First-principles data

According to DFT (r2SCAN), ZnZrY (Cmcm) has an absorptive part ε_2 of the interband dielectric function averaged from 800 to 2500 nm of 34.

At the r2SCAN+rVV10 level, Hf₂SbSe₆ (C2/m) shows an absorptive part ε_2 of the interband dielectric function averaged from 800 to 2500 nm of 4.4.

At the DFT (r2SCAN) level, Ti₅HfC₅ (C2/m) shows an absorptive part ε_2 of the interband dielectric function averaged from 800 to 2500 nm of 25.

According to DFT (r2SCAN), CoCaPN (P4/nmm) has an absorptive part ε_2 of the interband dielectric function averaged from 800 to 2500 nm of 6.4.

At the DFT (r2SCAN) level, AlGa₂Rh₂NiHf₃ (Amm2) shows an absorptive part ε_2 of the interband dielectric function averaged from 800 to 2500 nm of 24.

At the DFT (r2SCAN) level, Sc2W4Si5 (Ibam) shows an absorptive part ε_2 of the interband dielectric function averaged from 800 to 2500 nm of 26.

According to DFT (r2SCAN), Mg₂YLa (Fm3̄m) has an absorptive part ε_2 of the interband dielectric function averaged from 800 to 2500 nm of 27.

According to DFT (r2SCAN), Ir₂Mg₂La (I4/mmm) has an absorptive part ε_2 of the interband dielectric function averaged from 800 to 2500 nm of 22.

At the DFT (r2SCAN) level, Ni₄Zr₃Si₂ (P6̄2m) shows an absorptive part ε_2 of the interband dielectric function averaged from 800 to 2500 nm of 27.

According to DFT (r2SCAN), AlPd₅Hf (P4/mmm) has an absorptive part ε_2 of the interband dielectric function averaged from 800 to 2500 nm of 8.4.

At the DFT (r2SCAN) level, RhCaAs (I4/mmm) shows an absorptive part ε_2 of the interband dielectric function averaged from 800 to 2500 nm of 18.

At the DFT (r2SCAN) level, Sn₃IrRh₂Mg₃ (P6̄2m) shows an absorptive part ε_2 of the interband dielectric function averaged from 800 to 2500 nm of 32.